formula & symmetry & functional & result \\
\hline
Co3Pd2 & P4/mmm & optB88-vdW & cell volume V 127.4 Å³; number of atoms in the cell 10 \\
Al$_{3}$NAs$_{2}$ & Imm2, No. 44 & HSE06 & cell volume V 213.0 Å³; number of formula units Z 2 \\
TaNi5 & F-43m & r2SCAN & cell volume V (24 atoms) 276.8 Å³ \\
Sn$_{3}$Cu$_{5}$ & P-6m2, No. 187 & PBE & cell volume V 139.2 Å³; number of atoms in the cell 8 \\
In$_{2}$Co$_{21}$B$_{6}$ & Fm-3m, No. 225 & r2SCAN & cell volume V 1170 Å³; number of formula units Z 4 \\
AlGa$_{2}$As$_{2}$Sb & Imm2, No. 44 & r2SCAN & cell volume V (Z = 2) 298.1 Å³; volume per atom 24.84 Å³ \\
fluorite-type LaH$_{2}$ & - & HSE06+D3 & cell volume V (12 atoms) 172.4 Å³ \\
MgK$_{2}$O$_{2}$ & Ibam, No. 72 & HSE06 & cell volume V 340.0 Å³; number of formula units Z 4 \\
RbAlF4 & P4/mbm & PET-MAD-S 1.6 (machine-learned potential) & cell volume V 164.6 Å³; number of atoms in the cell 12 \\
SnTe$_{2}$ & I4/mcm, No. 140 & MACE-MPA-0 (machine-learned potential) & cell volume V 387.4 Å³; number of atoms in the cell 12 \\
Sn$_{2}$Lu$_{2}$O$_{7}$ & Fd-3m, No. 227 & vdW-DF2 & cell volume V 1184 Å³; number of atoms in the cell 88 \\
ZnCaOSe & P6$_{3}$mc, No. 186 & HSE06 & cell volume V (8 atoms) 151.3 Å³; volume per atom 18.91 Å³ \\
Al$_{2}$In$_{4}$N$_{3}$P$_{3}$ & P3m1, No. 156 & MACE-MPA-0 (machine-learned potential) & cell volume V 226.2 Å³; number of atoms in the cell 12 \\
LiBiO2 & P21/m & r²SCAN+D3(BJ) & cell volume V 113.2 Å³; number of formula units Z 2 \\
Ni$_{2}$PtPdGeSi & P4mm, No. 99 & HSE06 & cell volume V 77.58 Å³; number of atoms in the cell 6; volume per atom 12.93 Å³ \\
CuZrGe & P4/nmm, No. 129 & PET-OMat-S (machine-learned potential) & cell volume V 99.00 Å³; number of atoms in the cell 6 \\
CaTe & P6$_{3}$/mmc, No. 194 & PBEsol & cell volume V 154.4 Å³; number of formula units Z 2 \\
AuPdZr$_{4}$ & Cmmm, No. 65 & PBEsol & cell volume V (Z = 2) 240.0 Å³ \\
RbKMg2P2 & P4mm & r2SCAN & cell volume V 155.3 Å³; number of formula units Z 1 \\
Sn$_{2}$Fe$_{4}$NbZr & P4/mmm, No. 123 & rev-vdW-DF2 & cell volume V 117.4 Å³; number of formula units Z 1 \\
A15 Nb$_{3}$Sb & - & r2SCAN & cell volume V 147.0 Å³; number of formula units Z 2 \\
Ga$_{5}$Cu$_{2}$Ti & I4/mmm, No. 139 & PBEsol & cell volume V 226.9 Å³; number of atoms in the cell 16 \\
AgBi & Cmcm & LDA & cell volume V (8 atoms) 185.5 Å³ \\
MoAl$_{2}$O$_{6}$ & P-31m, No. 162 & PET-OMat-S (machine-learned potential) & cell volume V (9 atoms) 85.93 Å³; volume per atom 9.547 Å³ \\
LaCrTeO6 & P-31c & PBEsol & cell volume V 238.5 Å³; number of formula units Z 2 \\
NZP-type RbTi$_{2}$P$_{3}$O$_{12}$ & - & revPBE & cell volume V (hexagonal axes, 108 atoms) 1498 Å³ \\
Pt$_{3}$TeSe$_{4}$S & Cm, No. 8 & rev-vdW-DF2 & cell volume V (Z = 2) 383.3 Å³; volume per atom 21.30 Å³ \\
Ge7S2Se5 & R-3m & PBE & cell volume V (hexagonal axes) 921.0 Å³; number of atoms in the cell 42 \\
Pt$_{3}$IrGe$_{2}$Si$_{2}$ & Pm, No. 6 & PET-MAD-S 1.6 (machine-learned potential) & cell volume V (Z = 1) 125.2 Å³ \\
YLiO2 & P63/mmc & r2SCAN & cell volume V 120.3 Å³; number of formula units Z 2 \\
In$_{2}$SbAs & P-4m2, No. 115 & PBE+D3(BJ) & cell volume V 127.8 Å³; number of formula units Z 1 \\
Zn$_{6}$AgPt$_{5}$ & Cmmm, No. 65 & r2SCAN & cell volume V (24 atoms) 344.2 Å³; volume per atom 14.34 Å³ \\